* Cu2Mn3Y in P6/mmm: DFT-r2SCAN (remark: the magnetic order is undecided) total magnetic moment per formula unit 3.63 μB
* PbSe4Sr3 in Pm-3m: r²SCAN+rVV10 total spin moment 0.00 μB per formula unit
* Mg2SSe in Pna2_1: DFT-HSE06 net magnetic moment 0.00 μB per formula unit
* BaAg2CuF8 in I-4: DFT-r2SCAN magnetic moment per formula unit 0.92 μB
* Au2HgIn3Y3 in P-62m: DFT-r2SCAN magnetic moment per formula unit 0.00 μB
* CeN2Sm in R-3m: DFT-PBEsol (remark: 4f moments left out) net moment per formula unit 0.00 μB
* Mn2SnV in P4/mmm: DFT-r2SCAN (remark: doubtful; another spin order may be lower) magnetic moment 4.95 μB per formula unit
* B8MnRe in P2/m: HSEsol (remark: another spin order may be lower) net moment 0.92 μB per formula unit
* orthorhombic CrN in Pmmn: DFT-PBEsol total spin moment per formula unit 0.00 μB
* pyrite-type Se2Zn: DFT-HSE06 net magnetic moment 0.00 μB per formula unit
* CoFeMnPd in P4mm: DFT-PBEsol magnetic moment per formula unit 0.00 μB
* GaGeLiSe4 in I-4: r²SCAN+rVV10 total magnetic moment per formula unit 0.00 μB
* NaI·H2O in Pmma: r²SCAN+rVV10 magnetic moment per formula unit 0.00 μB
* Cd2CuGaTe4 in I-4: DFT-HSE06 magnetic moment 0.00 μB per formula unit
* Al3Sc5Zr in P6_3/mcm: DFT-r2SCAN net magnetic moment 1.00 μB per formula unit
* RbAg2PO4 in I-42m: DFT-HSE06 net magnetic moment per formula unit 0.00 μB
* ILaTe in P2_1/c: DFT-r2SCAN magnetic moment 0.00 μB/formula unit
* CrO6ReSr in P312: r²SCAN+U net magnetic moment per formula unit 0.00 μB
* KTeO2F in P1: DFT-r2SCAN total spin moment 0.00 μB per formula unit
* Nb2VMn8Al in P3m1: DFT-PBE (remark: another spin order may be lower) net magnetic moment 0.94 μB per formula unit
* Sr3Rh4Pd2Zn6 in I4/mmm: r²SCAN+rVV10 magnetic moment per formula unit 0.00 μB
* SZn in Pa-3: DFT-r2SCAN total spin moment 0.00 μB per formula unit
* Al4Fe3Mn in P4/mmm: optPBE-vdW net magnetic moment per formula unit 3.72 μB
* CSb2Ti2 in P6_3/mmc: DFT-PBE net magnetic moment per formula unit 0.00 μB